Computed values

Ge1 O12 Si4 Sn1 (C2) / MACE-MPA-0 (machine-learned potential) / cell volume (36 atoms): 513.4 Å³
Co2 Pd1 Sn4 (R3̄m) / GGA-PBEsol / cell volume (hexagonal axes): 388.3 Å³ / number of atoms in the cell: 21 / volume per atom: 18.49 Å³
Cd2 Ga1 Na1 Se4 (I4̄2m) / GGA-PBEsol / cell volume: 437.2 Å³ / number of formula units Z: 2 / volume per atom: 27.32 Å³
Zn2CdHgSe4 (I-42m) / Stillinger-Weber (force field) / cell volume: 403.5 Å³ / number of atoms in the cell: 16
Al2 La2 O9 Si1 Sr1 (I4/mmm) / HSE / cell volume (60 atoms): 630.0 Å³
Si3 Ti1 V4 (I4/mcm) / GGA-PBE / cell volume (Z = 4): 429.5 Å³
C₁₄H₁₀Cl₄FeO₂S₇ (P1̄) / r2SCAN+D3(BJ) / cell volume (76 atoms): 1078 Å³
magnesium chromate (Cmcm) / r²SCAN / cell volume: 289.4 Å³ / number of formula units Z: 4
As5 S1 Sc6 (C2/m) / r²SCAN / cell volume (Z = 2): 481.4 Å³ / volume per atom: 20.06 Å³
VMoO5 (P4/n) / B3LYP / cell volume: 215.7 Å³ / number of formula units Z: 2 / volume per atom: 15.41 Å³
Ce1 H1 I2 (P6₃/mmc) / r2SCAN+D3(BJ) / cell volume (8 atoms): 231.5 Å³ / volume per atom: 28.94 Å³
GST124 (R3̄m) / GGA-PBEsol / cell volume (hexagonal axes): 605.7 Å³ / number of formula units Z: 3 / volume per atom: 28.84 Å³
In2 Pd3 Zn1 (P4/mmm) / GGA-PBEsol / cell volume: 95.83 Å³ / number of formula units Z: 1
N6 Ta5 V1 (Cm) / GGA-PBEsol / cell volume: 261.1 Å³ / number of atoms in the cell: 24
InBi (P4/nmm) / LDA / cell volume (Z = 2): 113.9 Å³
Al3 Cu1 Pt1 Ti1 (Pmm2) / r2SCAN+SOC / cell volume (Z = 1): 101.2 Å³